DFT results

Crystal  Space group  Case  Theory  Harmonic heat capacity at 298 K by a learned potential [J/(mol K)]  experiment
Sc6Ge  C2/m  -  PET-OMat, harmonic, at constant volume, on a structure that the potential relaxed and DFT didn't  165.9  -
SrZrGeO5  No. 15  -  a learned potential, harmonic, at constant volume, on a structure that the potential relaxed and DFT didn't  151.2  -
Cr3GeB4  No. 187  -  a learned potential, harmonic, at constant volume, without any electrons' part, on a structure that the potential relaxed and DFT didn't  136.0  -
LiBaO3  No. 2  -  a learned potential, harmonic, at constant volume, without any electrons' part, on a structure that the potential relaxed and DFT didn't  102.5  -
Co2CuGe3  No. 62  -  PET-MAD, harmonic, at constant volume, on a structure that the potential relaxed and DFT didn't  138.6  -
HfZr5Zn4  No. 123  -  a learned potential, harmonic, at constant volume, without any electrons' part, on a structure that the potential relaxed and DFT didn't  238  -
HfRuTaO7  P21/c  -  PET-OMat, harmonic, at constant volume, on a structure that the potential relaxed and DFT didn't  190  -
KLiSO4  No. 33  -  a learned potential, harmonic, at constant volume, without any electrons' part, on a structure that the potential relaxed and DFT didn't  116.9  -
TaB  No. 63  -  a learned potential, harmonic, at constant volume, on a structure that the potential relaxed and DFT didn't  37.2  heat capacity 47.34 J/(mol K) (CrB type)
Y2MoN3  C2/m  -  PET-MAD, harmonic, at constant volume, on a structure that the potential relaxed and DFT didn't  121.2  -
rock salt ScSe  No. 225  at: L  a learned potential, harmonic, at constant volume, without any electrons' part, on a structure that the potential relaxed and DFT didn't  47.0  -
Mo2SiO5  No. 2  -  PET-MAD, harmonic, at constant volume, on a structure that the potential relaxed and DFT didn't  140.8  -
Mg5CBi2  No. 62  -  PET-OMat, harmonic, at constant volume, on a structure that the potential relaxed and DFT didn't  180.0  -
La2NiMnO6  No. 155  -  a learned potential, harmonic, at constant volume, without any electrons' part, on a structure that the potential relaxed and DFT didn't  198  -
Al2Se2S  No. 9  -  a learned potential, harmonic, at constant volume, without any electrons' part, on a structure that the potential relaxed and DFT didn't  109.0  -
Sc2InP  No. 194  at: M  a learned potential, harmonic, at constant volume, without any electrons' part, on a structure that the potential relaxed and DFT didn't  90.8  -
BSF7  No. 198  -  a learned potential, harmonic, at constant volume, without any electrons' part, on a structure that the potential relaxed and DFT didn't  153.9  -
PdSc2O4  No. 64  -  PET-MAD, harmonic, at constant volume, on a structure that the potential relaxed and DFT didn't  132.3  -
Sr3ZrSe5  No. 12  -  PET-MAD, harmonic, at constant volume, on a structure that the potential relaxed and DFT didn't  216.9  -
ZnO3H4  P31c  -  a learned potential, harmonic, at constant volume, without any electrons' part, on a structure that the potential relaxed and DFT didn't  103.2  -
Hf2GeN4  Pnma  -  PET-OMat, harmonic, at constant volume, on a structure that the potential relaxed and DFT didn't  129.5  -
MnWO4(SeO3)  No. 14  -  PET-OMat, harmonic, at constant volume, on a structure that the potential relaxed and DFT didn't  186  -
AgAsSe3  No. 64  -  PET-MAD, harmonic, at constant volume, on a structure that the potential relaxed and DFT didn't  120.0  -
Ca2TiO4  No. 62  -  a learned potential, harmonic, at constant volume, without any electrons' part, on a structure that the potential relaxed and DFT didn't  133.7  -